Calculated properties

- TbAuO2 in R-3m: DFT-r2SCAN unit cell volume (hexagonal axes) 200.8 Å³, number of atoms in the cell 12, volume per atom 16.73 Å³
- K4SiGeAs4 in I222, orthorhombic: PBEsol+D3(BJ) unit cell volume 558.8 Å³, number of formula units Z 2, volume per atom 27.94 Å³
- VTi2Si2Ge in Cmmm, orthorhombic: N12 volume of the unit cell 168.2 Å³, number of atoms in the cell 12, volume per atom 14.02 Å³
- CuPtCo in P3m1, trigonal: EAM (force field) volume of the unit cell (3 atoms) 37.27 Å³, volume per atom 12.42 Å³
- GeSi7 in P3m1, trigonal: DFT-PBEsol unit cell volume (8 atoms) 162.7 Å³
- α-titanium in P63/mmc, hexagonal: MACE-MPA-0 (machine-learned potential) cell volume (2 atoms) 34.55 Å³
- Sr2HfZrO6 in P4/mmm: DFT-PBEsol volume of the conventional unit cell 139.3 Å³, number of formula units Z 1
- TlMnTi2 in P4/mmm, tetragonal: DFT-HSE06 (remark: doubtful: it relaxed to a cell whose proportions differ from the given one's by over 8%) unit cell volume 64.32 Å³, number of formula units Z 1, volume per atom 16.08 Å³
- cubic perovskite ZnAgF3: DFT-r2SCAN unit cell volume (5 atoms) 63.25 Å³, volume per atom 12.65 Å³
- In4RuLa in Pmma, orthorhombic: DFT-r2SCAN volume of the conventional unit cell (12 atoms) 282.9 Å³
- Sr2BaSiO5 in I4/mcm, tetragonal: DFT-r2SCAN unit cell volume (Z = 4) 535.3 Å³
- BiTlRb2F6 in I4/m, tetragonal: DFT-r2SCAN unit cell volume (Z = 2) 432.6 Å³
- Ce4N3 in Pm-3m, cubic: DFT-r2SCAN unit cell volume 129.3 Å³, number of formula units Z 1
- TiAl (titanium aluminide) in P-6m2, hexagonal: DFT-r2SCAN conventional cell volume (2 atoms) 33.12 Å³
- LaPdAs in I41md: SCAN+rVV10 cell volume V 267.1 Å³, number of formula units Z 4, volume per atom 22.26 Å³
- CoRhFeSi in F-43m, cubic: DFT-PBEsol cell volume V (16 atoms) 188.4 Å³
- Cs2TeI6 (cesium tellurium iodide) in Fm-3m, cubic: DFT-r2SCAN unit cell volume (Z = 4) 1684 Å³
- WLa2N4 in Aea2, orthorhombic: DFT-r2SCAN unit cell volume (28 atoms) 409.1 Å³, volume per atom 14.61 Å³
- AgCuNiSn in Pmn21: DFT (LDA) unit cell volume 114.2 Å³, number of formula units Z 2
- Zn6HgTe7 in I-4m2, tetragonal: Stillinger-Weber (force field) volume of the conventional unit cell (28 atoms) 814.8 Å³
- Al2CrNb3C2 in P3m1, trigonal: DFT-PBEsol cell volume 107.7 Å³, number of atoms in the cell 8
- Ag2CeSe3 in P21/m, monoclinic: r2SCAN+rVV10 unit cell volume (Z = 2) 287.2 Å³
- Hg6S2Te3Se in P1, triclinic: DFT-PBEsol unit cell volume (Z = 1) 362.8 Å³
- PtPdNi2Ge2 in P4mm, tetragonal: DFT-r2SCAN unit cell volume 81.18 Å³, number of atoms in the cell 6
- Sc3AsTe2 in C2/m, monoclinic: vdW-DF3-opt2 conventional cell volume 560.2 Å³, number of formula units Z 4
- Co4N (tetracobalt nitride) in Pm-3m, cubic: SevenNet-l3i5 (machine-learned potential) cell volume V 51.73 Å³, number of formula units Z 1, volume per atom 10.35 Å³
- B2 sodium chloride: DFT-PBE volume of the conventional unit cell 43.05 Å³, number of atoms in the cell 2
- PdF2 (palladium(II) fluoride) in Fm-3m, cubic: DFT-PBEsol unit cell volume 145.1 Å³, number of formula units Z 4
- InLi in Pm-3m, cubic: DFT-PBEsol unit cell volume (Z = 1) 37.00 Å³, volume per atom 18.50 Å³
- Li3NaSiO4 in I41/a, tetragonal: DFT-r2SCAN unit cell volume (Z = 16) 1447 Å³
- MgZrTiO5 in Amm2: SCAN cell volume V (Z = 4) 396.3 Å³
- In2Ga2P3As in R3m: DFT-PBEsol volume of the conventional unit cell (hexagonal axes) 561.1 Å³, number of formula units Z 3, volume per atom 23.38 Å³